Simulation summary

CuSc6S5 (C2/m) by DFT (r2SCAN) → shortest Cu–Sc distance 2.58 Å, shortest Sc–S distance 2.61 Å
PbMgCoF6 (P-31c, no. 163) by r2SCAN+U → on-site magnetic moment m_Co 2.65 Bohr magnetons
Mg2HfAu2Ga2 (R-3m, no. 166) by PET-OMat-S (machine-learned potential) → lowest zone-centre optic mode frequency (negative when imaginary) 65.58 1/cm
Mg2(SeO3)F2 (Pnma, no. 62), F-on-O antisite defect, Wyckoff 4c, x = 0.16, y = 0.25, z = 0.1 by r2SCAN with HSE06 band edges → ZPL energy for electron capture by the +1 charge state 4.28 eV, E_rel (e⁻ capture at q = +1) 2.53 eV, ⟨ħω⟩ (e⁻ capture, initial q = +1) 45 meV, lower bound to the Huang-Rhys S factor for electron capture at a centre in charge state +1 56.4, classical nonradiative multiphonon (NMP) barrier for electron capture in charge state +1 0.30 eV, emission peak energy for radiative electron capture in charge state +1 1.75 eV
Ta5NbSn2 (P-4m2, no. 115) by DFT (r2SCAN) → real dielectric function ε1(633 nm) 3.9, imaginary part of the dielectric function at 633 nm 27
V2B3 (Cmcm, no. 63) by DFT (r2SCAN) → calculated energy band gap 0.00 eV
YPt2In (P21/m, no. 11) by DFT (r2SCAN) → resistivity × MFP, worst axis 30.4 ×10⁻¹⁶ Ω m²
rhombohedral ZnGeO3 (0001) on trigonal Ge2As2Te5 (0001) by r2SCAN+rVV10 → work of separation 0.582 J/m², shortest nearest-neighbour distance across the interface 2.75 Å, interface dipole 0.811 eV
delta-vanadium oxyphosphate, +2% strain along [001], no Poisson relaxation by hybrid DFT (HSE06) → calculated direct band gap 3.348 eV, mh* (harmonic average over directions) 4.321 m0
La4Mg3Zn (P4/mmm, no. 123) by DFT (r2SCAN) → ε2^inter(3 eV) 8.8, ε2^inter(5 eV) 5.2
rhombohedral iron trifluoride by r2SCAN+U → max. atomic-sphere spin moment ms 4.08 Bohr magnetons, mean spin-splitting energy over the uppermost 1 eV of the occupied bands 0.014 eV, average spin splitting within 1 eV above the conduction band minimum 0.003 eV, min E(other magnetic orders) − min E(altermagnetic orders) 41 meV per magnetic atom; vs experiment: ordered moment = 4.45 μB (rhombohedral, for Fe, neutron diffraction)
Ir21B6Sn2 (Fm-3m) by DFT (r2SCAN) → volume 13.1 Å3/atom
Cu2Mn2O7 (C2/c, no. 15) by r2SCAN+U → net spin moment 0.00 μB/atom
Sr2YCu2CoO7 (Ima2, no. 46) by r2SCAN+U and HSE06 → maximum TSM electromechanical coupling k² 1.0 %, maximum e31,f 0.40 C/m2, maximum piezoelectric energy-harvesting figure of merit (FOM) 1.1 GPa
Ba3SrAu2O4Br2 (Cm) by DD-r2SCANH+SOC → calculated direct band gap 4.465 eV
Ti2FeRu (P4/mmm) by DFT (r2SCAN) → C11 365 GPa, C12 89.1 GPa, C13 88.2 GPa, C33 386 GPa, C44 80.2 GPa, C66 84.9 GPa
Ti2GaC MAX phase by DFT (r2SCAN) → B0 151 GPa
pyrochlore Bi2Ir2O7 (100)/cubic In2O3 (100) interface by r2SCAN+rVV10 with HSE06 band edges (remark: this method failed a lab check: a barrier's change between two metals on one substrate) → ΦBn -0.05 eV, ΦBp 2.65 eV
melt-quenched amorphous O0.6667Sn0.3333, O vacancy, mean value for the sites sampled by hybrid DFT (HSE06) (remark: this method failed its lab check; a learned potential made the glass; often metastable) → ε(+2/0) − Ev 2.62 eV, Ec − ε(+2/0) -0.31 eV
A-site-ordered perovskite BaLaCo2O6 by DFT (r2SCAN) → Weiss temperature -198 K
antiperovskite tetramanganese nitride by DFT (r2SCAN) → B0 136 GPa
C17H11Cl2N3O (P-1, no. 2) by r2SCAN+rVV10 → E_f -0.01 eV per atom
Mn3Pd4Sn (I4/mmm, no. 139) by DFT (r2SCAN) → real dielectric function ε1(633 nm) -1.3, imaginary part of the dielectric function at 633 nm 21
PrCuIn(10-10) surface (P-62m, no. 189), outermost layer Pr, subsurface Cu by DFT (r2SCAN) → WF 2.92 eV
NbNiGe (P-62m, no. 189) by PET-OMat-S (machine-learned potential) → lowest zone-centre optic mode frequency (negative when imaginary) 68.43 1/cm
AgPd4Te8 (F-43m, no. 216) by r2SCAN+rVV10 → real dielectric function ε1(633 nm) -0.24, imaginary part of the dielectric function at 633 nm 15
Ga2Al2N3P (Cmm2, no. 35) by optB86b-vdW → calculated direct band gap 0.244 eV
TiPd2Au (Pmmn, no. 59) by DFT (r2SCAN) → shortest Pd–Au distance 2.78 Å, shortest Ti–Pd distance 2.78 Å
Fe3O2(BO3) (Pbam) by r2SCAN+U → net spin moment 0.00 μB/atom
Cs2NaZnF6 (Fm-3m, no. 225) by vdW-DF-C09 → lowest zone-centre optic mode frequency (negative when imaginary) 79.91 1/cm
double perovskite NaCa2IO6 by r2SCAN+rVV10 → D_calc 4.33 g/cm3, decomposition energy (negative if stable) -38 meV/atom, atomization energy per atom 4.46 eV per atom
Sr5V3O12Cl (P63/m) by DFT (r2SCAN) → average self-force constant of Sr 103 N/m, average self-force constant of V 836 N/m, average self-force constant of O 232 N/m, average self-force constant of Cl 49 N/m